Computed values

rVV10 predicts that ScGeSbTe4 (No. 160) has a unit-cell volume (hexagonal axes) of 659.8 Å³ and a number of formula units Z of 3.
MACE-MPA-0 (machine-learned potential) gives intermetallic VIrRhZn (No. 44) a unit cell volume (8 atoms) of 110.1 Å³ and a volume per atom of 13.76 Å³.
PET-OMat-S (machine-learned potential) gives ordered Cd0.2Zn0.8O (No. 119) a volume of the unit cell of 264.4 Å³ and a number of atoms in the cell of 20.
DFT (r2SCAN) gives intermetallic Y7TaPd40Sn8 (No. 139) a unit-cell volume of 1996 Å³ and a number of atoms in the cell of 112.